Calculated properties

At the r²SCAN level, CsLi2O4RbZn2 in C222, #21 shows a d_max from Cs to its first coordination shell of 3.858 Å.